First-principles data

| crystal | symmetry | theory | remark | result |
|---|---|---|---|---|
| Y2Ru2Te | R-3m | r²SCAN, from the Fermi surface | - | average unscreened plasma frequency 3.14 eV |
| CsFeOS | Ima2 | r²SCAN | - | maximum altermagnetic spin splitting 0.23 eV; average AM spin splitting 0.032 eV; energy of the lowest non-altermagnetic order relative to the lowest altermagnetic order 102.1 meV per magnetic atom |
| Ti3AlC | Pm-3m | rev-vdW-DF2 | - | V/N 14 Å^3/atom |
| Ca3TaSb5 | P63/mcm | r²SCAN | - | ρ_calc 6.29 g cm⁻³; energy relative to the most stable decomposition products 112 meV atom⁻¹; atomisation energy per atom 3.67 eV per atom; density of states at the Fermi level 0.56 per eV per atom |
| Cs2TeO3 | P321 | DD-r²SCANH with spin-orbit coupling | - | calculated Eg 6.3 eV |
| AcInSb2 | Cmcm | r²SCAN | - | energy relative to the most stable decomposition products 63 meV atom⁻¹; density of states at the Fermi level 0.24 per eV per atom |
| Ba2La6O11 | R-3m | r²SCAN+rVV10 | - | ρ_calc 6.50 g cm⁻³; energy relative to the most stable decomposition products 11 meV atom⁻¹; atomisation energy per atom 6.76 eV per atom |
| ZnSe | P63/mmc | r²SCAN | doubtful | density of states within about 0.2 eV of the Fermi energy 0.032 states/eV per atom |